DFT (r2SCAN) run on SrAg₂Au₄ [I4/mmm] finished: convex hull distance ΔE_hull = 4 meV/atom, energy of cohesion = 3.42 eV atom⁻¹, electronic density of states at the Fermi level N(E_F) = 0.33 per eV per atom, band-structure Sommerfeld coefficient γ_band = 5.46 mJ/(mol K²), density = 12.74 g cm⁻³, E_form (SOC) = -0.381 eV atom⁻¹
DFT (r2SCAN) run on Y₇In₃N₂ [Cmmm] finished: convex hull distance ΔE_hull = 39 meV/atom, energy of cohesion = 4.85 eV atom⁻¹, electronic density of states at the Fermi level N(E_F) = 0.39 per eV per atom, band-structure Sommerfeld coefficient γ_band = 11.2 mJ/(mol K²), density = 5.93 g cm⁻³
DFT (r2SCAN) run on CaAs₃ [P1̄] finished: convex hull distance ΔE_hull = 0.0 meV/atom, energy of cohesion = 3.35 eV atom⁻¹, electronic density of states at the Fermi level N(E_F) = 0.019 per eV per atom, band-structure Sommerfeld coefficient γ_band = 0.16 mJ/(mol K²), density = 4.69 g cm⁻³ [observed: density 4.78 g/cm³ (CaP3 type, X-ray density, X-ray diffraction)]
DFT (r2SCAN) run on NiPd₂S₂ [Ibam] finished: convex hull distance ΔE_hull = 112 meV/atom, energy of cohesion = 4.05 eV atom⁻¹, electronic density of states at the Fermi level N(E_F) = 0.63 per eV per atom, band-structure Sommerfeld coefficient γ_band = 7.45 mJ/(mol K²), density = 7.68 g cm⁻³
DFT (r2SCAN) run on Y2Ru2In [Immm] finished: convex hull distance ΔE_hull = 25 meV/atom, energy of cohesion = 5.08 eV atom⁻¹, electronic density of states at the Fermi level N(E_F) = 0.68 per eV per atom, band-structure Sommerfeld coefficient γ_band = 7.95 mJ/(mol K²), density = 7.67 g cm⁻³
DFT (r2SCAN) run on LaGdZn₆Si₃ [P6̄] finished: convex hull distance ΔE_hull = 3 meV/atom, energy of cohesion = 3.25 eV atom⁻¹, electronic density of states at the Fermi level N(E_F) = 0.12 per eV per atom, band-structure Sommerfeld coefficient γ_band = 3.2 mJ/(mol K²), density = 6.50 g cm⁻³
DFT (r2SCAN) run on CaRhGa2 [Cmcm] finished: convex hull distance ΔE_hull = 27 meV/atom, energy of cohesion = 3.99 eV atom⁻¹, electronic density of states at the Fermi level N(E_F) = 0.48 per eV per atom, band-structure Sommerfeld coefficient γ_band = 4.48 mJ/(mol K²), density = 6.17 g cm⁻³
DFT (r2SCAN) run on MnFe [Pmma] finished: convex hull distance ΔE_hull = 138 meV/atom, energy of cohesion = 3.81 eV atom⁻¹, electronic density of states at the Fermi level N(E_F) = 0.57 per eV per atom, band-structure Sommerfeld coefficient γ_band = 2.70 mJ/(mol K²), density = 6.89 g cm⁻³
DFT (r2SCAN) run on Sr₂Ca₆IrAu [Fm3̄m] finished: convex hull distance ΔE_hull = 36 meV/atom, energy of cohesion = 2.96 eV atom⁻¹, electronic density of states at the Fermi level N(E_F) = 0.64 per eV per atom, band-structure Sommerfeld coefficient γ_band = 15.1 mJ/(mol K²), density = 3.50 g cm⁻³, E_form (SOC) = -0.287 eV atom⁻¹
DFT (r2SCAN) run on Sr₂NiRhGa₄ [Amm2] finished: convex hull distance ΔE_hull = 41 meV/atom, energy of cohesion = 3.70 eV atom⁻¹, electronic density of states at the Fermi level N(E_F) = 0.46 per eV per atom, band-structure Sommerfeld coefficient γ_band = 8.64 mJ/(mol K²), density = 6.18 g cm⁻³
DFT (r2SCAN) run on YMgZnAl [F4̄3m] finished: convex hull distance ΔE_hull = 108 meV/atom, energy of cohesion = 3.01 eV atom⁻¹, electronic density of states at the Fermi level N(E_F) = 0.23 per eV per atom, band-structure Sommerfeld coefficient γ_band = 2.16 mJ/(mol K²), density = 4.19 g cm⁻³
DFT (r2SCAN) run on LiNi6Si6 [P6/mmm] finished: convex hull distance ΔE_hull = 8 meV/atom, energy of cohesion = 4.89 eV atom⁻¹, electronic density of states at the Fermi level N(E_F) = 0.22 per eV per atom, band-structure Sommerfeld coefficient γ_band = 6.8 mJ/(mol K²), density = 5.75 g cm⁻³ [observed: density 5.5 g/cm³]
DFT (r2SCAN) run on LuPdIn [P6̄2m] finished: convex hull distance ΔE_hull = 0.0 meV/atom, energy of cohesion = 4.47 eV atom⁻¹, electronic density of states at the Fermi level N(E_F) = 0.70 per eV per atom, band-structure Sommerfeld coefficient γ_band = 4.95 mJ/(mol K²), density = 10.58 g cm⁻³
DFT (r2SCAN) run on Ir₃Si [I4/mcm] finished: convex hull distance ΔE_hull = 29 meV/atom, energy of cohesion = 6.91 eV atom⁻¹, electronic density of states at the Fermi level N(E_F) = 0.58 per eV per atom, band-structure Sommerfeld coefficient γ_band = 5.44 mJ/(mol K²), density = 18.31 g cm⁻³, E_form (SOC) = -0.376 eV atom⁻¹ [observed: density 18.511 g/cm³ (X-ray), formation enthalpy -36.7 kcal/mol, or -0.398 eV/atom (298 K)]
DFT (r2SCAN) run on Pd₂Au₂Sn [Imma] finished: convex hull distance ΔE_hull = 66 meV/atom, energy of cohesion = 3.91 eV atom⁻¹, electronic density of states at the Fermi level N(E_F) = 0.42 per eV per atom, band-structure Sommerfeld coefficient γ_band = 4.90 mJ/(mol K²), density = 13.67 g cm⁻³, E_form (SOC) = -0.249 eV atom⁻¹
DFT (r2SCAN) run on Hf₆InBi [Pm3̄] finished: convex hull distance ΔE_hull = 68 meV/atom, energy of cohesion = 5.46 eV atom⁻¹, electronic density of states at the Fermi level N(E_F) = 1.00 per eV per atom, band-structure Sommerfeld coefficient γ_band = 18.96 mJ/(mol K²), density = 13.16 g cm⁻³, E_form (SOC) = -0.088 eV atom⁻¹